Simulation summary

We ran r2SCAN on Li₇CmO₆ in P1, No. 1 and found that its hole effective mass m_h* at 11° to the [1−11] axis is 0.97 m0, its hole effective mass m_h* at 9° to the [10−1] axis is 6.0 m0 and its hole effective mass at 12° from the b axis is 13 m0.

We ran r²SCAN+rVV10 on C₆H₁₅Cu₆NS₅ in P-1, No. 2 and found that its hole effective mass m_h* at 10° to the [110] axis is 2.1 m0, its hole effective mass m_h* at 20° to the [1−10] axis is 4.6 m0 and its effective mass of holes at 17° to the ab-plane normal is 5.7 m0.

We ran r²SCAN+rVV10 on Cs₃Y₃ZrSe₈ in R-3m, No. 166 and found that its effective mass of holes in the a–b plane is 0.50 m0 and its effective mass of holes in the c direction is 10 m0.

We ran r2SCAN on Na₅PaO₅ in C2/m, No. 12 and found that its effective mass of holes at 7° to the ab-plane normal is 1.8 m0, its hole mass 7° off the a-axis is 3.8 m0 and its hole effective mass along [010] is 7.9 m0.

We ran r2SCAN on Bi₂(O₂)F₆ in P2₁/c, No. 14 and found that its effective mass of holes at 14° to the ab-plane normal is 3.2 m0, its hole mass 14° off the a-axis is 3.6 m0 and its hole effective mass along [010] is 7.7 m0.

When Li₃Cu₃MnO₈ in R-3m, No. 166 is calculated with r2SCAN, the effective mass of holes in the a–b plane is 2.3 m0.

We ran r2SCAN on Rb₃Tm(BO₃)₂ in P-3m1, No. 164 and found that its effective mass of holes in the a–b plane is 1.4 m0.

We ran r²SCAN+rVV10 on CsGdBeS3 in Cmcm and found that its hole effective mass along a is 0.42 m0, its effective mass of holes in the c direction is 7.4 m0 and its hole effective mass along [010] is 8.4 m0.